DFT results

At the r2SCAN meta-GGA level, DyCuGe in No. 186 shows a states at the Fermi level of 0.15 per eV per atom.

According to r2SCAN meta-GGA, LaMg2 in No. 194 has a states at the Fermi level of 0.96 per eV per atom.

According to r2SCAN meta-GGA, ScCuSi2 in Cmcm has a states at the Fermi level of 0.22 per eV per atom.

According to r2SCAN meta-GGA, BaPtGe2 in No. 63 has a states at the Fermi level of 0.52 per eV per atom.